Computed values

* Ti$_{2}$Ni$_{4}$Zn$_{3}$ in C2/m: r²SCAN reflectance (450 nm) 53 %, reflectance (550 nm) 56 %, reflectance (633 nm) 54 %, reflectance (650 nm) 54 %
* NpB$_{2}$ (neptunium diboride) in P6/mmm: r²SCAN (remark: metallic, and in good metals electrons carry most of the heat) bulk over shear modulus 0.95, longitudinal sound speed 5.56 km/s, transverse sound speed 3.68 km/s, mean sound speed 4.02 km/s, Debye temperature 529 K, minimum lattice thermal conductivity 1.4 W/(m K)
* TlPb$_{2}$Br$_{5}$ (thallium dilead pentabromide) in I4/mcm: r2SCAN shifted to the HSE06 gap + spin-orbit coupling refractive index at long wavelengths 2.43, electronic permittivity 5.89, refractive index at 589 nm 2.61, birefringence at long wavelengths 0.064, birefringence at 589 nm 0.080, Abbe number 9.5
* Hf(0001) on a Pd$_{4}$S(100) substrate: r2SCAN+rVV10 work of separation 5.12 J/m², shortest distance across 2.57 Å, contact potential -0.25 eV
* Cu3Au-type MnNi$_{3}$, -1% uniaxial strain along [110]: PBEsol density of states within about 0.2 eV of the Fermi level 1.142 states/eV per atom, mean Fermi velocity 2.371 10⁵ m/s, spin polarisation near the Fermi level 14.72 %, largest spin moment on one atom 3.030 μB, energy relative to the unstrained cell 1.023 meV/atom, uniaxial stress, positive in tension -3.049 GPa [experiment: unstrained MnNi3 (Pm-3m): ordered moment 3.2 μB (for Mn, ordered alloy)]
* 1T-hafnium(IV) selenide: r2SCAN+D4 lattice thermal conductivity along a at 300 K by the Boltzmann equation in r2SCAN 11.47 W/(m K), lattice thermal conductivity along b at 300 K by the Boltzmann equation in r2SCAN 11.47 W/(m K), lattice thermal conductivity along c at 300 K by the Boltzmann equation in r2SCAN 1.53 W/(m K), share of the heat-carrying phonons' scattering that is by four-phonon collisions at 300 K by the Boltzmann equation in r2SCAN 6.5 %, free path beyond which half of the heat is carried at 300 K by the Boltzmann equation in r2SCAN 70.1 nm, mean lattice thermal conductivity with one isotope of each element at 300 K by the Boltzmann equation in r2SCAN 8.22 W/(m K)
* C$_{18}$H$_{20}$N$_{4}$O$_{8}$ in P-1: r2SCAN+rVV10 energy above hull 334 meV/atom, cohesive energy 4.80 eV/atom, density 1.57 g/cm³
* Y$_{4}$Al$_{4}$O$_{11}$ in Pm, conduction-band electrons: HSE06 + spin-orbit coupling Seebeck coefficient at 600 K (doping 1e+18 per cm³) -687 μV/K, Seebeck coefficient at 600 K (doping 1e+19 per cm³) -488 μV/K, Seebeck coefficient at 600 K (doping 1e+20 per cm³) -292 μV/K, Seebeck coefficient at 600 K (doping 1e+21 per cm³) -113 μV/K
* AlB2-type terbium diboride: MS2 formation energy -0.56 eV per atom
* Ta$_{6}$CSb in R-3: PBEsol lowest optical phonon at the zone centre (negative if imaginary) 70.63 cm⁻¹
* MnFe$_{3}$Ge$_{8}$ in P4/mmm: r²SCAN density 7.14 g/cm³, energy above competing phases 177 meV/atom, cohesive energy 3.90 eV/atom, states at Fermi level 0.56 per eV per atom
* CaRh2In3 in Cmcm: r²SCAN width of hyperbolic range 0.00 eV, mean interband ε2 from 800 to 2500 nm 32